DFT results

Ca3 Hf1 N8 Ta3 in R-3m was studied in r2SCAN, where its field gradient Vzz (Ca) equals -3.05 ×10²¹ V/m², its field gradient's asymmetry (Ca) equals 0.27, its quadrupole coupling size (Ca) equals 3.00 MHz, its highest NQR line (Ca) equals 0.639 MHz, its field gradient Vzz (Hf) equals 7.43 ×10²¹ V/m² and its field gradient's asymmetry (Hf) equals 0.00.
Ni12Ga3Ge in P4/mmm was studied in r2SCAN, where its field gradient Vzz (Ge) equals 0.25 ×10²¹ V/m², its field gradient's asymmetry (Ge) equals 0.00, its quadrupole coupling size (Ge) equals 1.19 MHz and its highest NQR line (Ge) equals 0.199 MHz.
Within r2SCAN, Ag4 La5 Sc1 in P4/mmm is found to have a field gradient Vzz (Sc) of 3.30 ×10²¹ V/m², a field gradient's asymmetry (Sc) of 0.00, a quadrupole coupling size (Sc) of 17.6 MHz and a highest NQR line (Sc) of 3.76 MHz.
Hf1 Mn1 Rh4 Zn2 in P4/mmm was studied in r2SCAN, where its field gradient Vzz (Hf) equals 0.48 ×10²¹ V/m², its field gradient's asymmetry (Hf) equals 0.60, its quadrupole coupling size (Hf) equals 38.8 MHz, its highest NQR line (Hf) equals 8.00 MHz, its field gradient Vzz (Mn) equals -0.48 ×10²¹ V/m² and its field gradient's asymmetry (Mn) equals 0.93.
Np1 O6 Rb2 Zr1 in Fm-3m was studied in r2SCAN+U, where its field gradient Vzz (O) equals 3.37 ×10²¹ V/m², its field gradient's asymmetry (O) equals 0.00, its quadrupole coupling size (O) equals 2.09 MHz and its highest NQR line (O) equals 0.626 MHz.
Within r2SCAN+rVV10, Al1 Cu2 Mn1 Te4 in I-42m is found to have a field gradient Vzz (Te) of 13.7 ×10²¹ V/m² and a field gradient's asymmetry (Te) of 0.14.
NdMnGe in P4/nmm was studied in r2SCAN, where its field gradient Vzz (Mn) equals 0.10 ×10²¹ V/m², its field gradient's asymmetry (Mn) equals 0.00, its quadrupole coupling size (Mn) equals 0.762 MHz, its highest NQR line (Mn) equals 0.229 MHz, its field gradient Vzz (Ge) equals 1.91 ×10²¹ V/m² and its field gradient's asymmetry (Ge) equals 0.00.
Within r2SCAN, Nb2BP in P63/mmc is found to have a field gradient Vzz (Nb) of -2.35 ×10²¹ V/m², a field gradient's asymmetry (Nb) of 0.00, a quadrupole coupling size (Nb) of 18.2 MHz, a highest NQR line (Nb) of 3.04 MHz, a field gradient Vzz (B) of 0.12 ×10²¹ V/m² and a field gradient's asymmetry (B) of 0.00.
Fr1 In1 O8 S2 in C2/m was studied in r2SCAN, where its field gradient Vzz (Fr) equals -17.3 ×10²¹ V/m², its field gradient's asymmetry (Fr) equals 0.64, its field gradient Vzz (In) equals -1.30 ×10²¹ V/m², its field gradient's asymmetry (In) equals 0.88, its quadrupole coupling size (In) equals 24.3 MHz and its highest NQR line (In) equals 3.78 MHz.
C3 Sn3 Ta2 Y4 in C2/c was studied in r2SCAN, where its field gradient Vzz (Ta) equals 18.7 ×10²¹ V/m², its field gradient's asymmetry (Ta) equals 0.30, its quadrupole coupling size (Ta) equals 1435 MHz and its highest NQR line (Ta) equals 305 MHz.
Within r2SCAN, Cu3 La1 Y1 in Cmcm is found to have a field gradient Vzz (La) of 3.17 ×10²¹ V/m², a field gradient's asymmetry (La) of 0.16, a quadrupole coupling size (La) of 15.8 MHz, a highest NQR line (La) of 3.38 MHz, a field gradient Vzz (Y) of -1.40 ×10²¹ V/m² and a field gradient's asymmetry (Y) of 0.54.
Within r2SCAN+U, F5 Mn3 O1 in Cmmm is found to have a field gradient Vzz (O) of -9.77 ×10²¹ V/m², a field gradient's asymmetry (O) of 0.19, a quadrupole coupling size (O) of 6.05 MHz and a highest NQR line (O) of 1.80 MHz.
Within r2SCAN, TbFe2Al10 in Cmcm is found to have a field gradient Vzz (Fe) of 0.90 ×10²¹ V/m² and a field gradient's asymmetry (Fe) of 0.47.
Ag2 Ba6 Zn1 in Fmmm was studied in r2SCAN+rVV10, where its field gradient Vzz (Ag) equals 1.79 ×10²¹ V/m², its field gradient's asymmetry (Ag) equals 0.37, its field gradient Vzz (Zn) equals 1.55 ×10²¹ V/m², its field gradient's asymmetry (Zn) equals 0.00, its quadrupole coupling size (Zn) equals 4.56 MHz and its highest NQR line (Zn) equals 1.37 MHz.
Within r2SCAN, Ba2 In6 Pt1 in P-3m1 is found to have a field gradient Vzz (Ba) of 0.36 ×10²¹ V/m², a field gradient's asymmetry (Ba) of 0.00, a quadrupole coupling size (Ba) of 2.05 MHz, a highest NQR line (Ba) of 1.03 MHz, a field gradient Vzz (In) of -11.7 ×10²¹ V/m² and a field gradient's asymmetry (In) of 0.17.
Se1 Ti3 in I-4 was studied in r2SCAN, where its field gradient Vzz (Se) equals 3.66 ×10²¹ V/m² and its field gradient's asymmetry (Se) equals 0.56.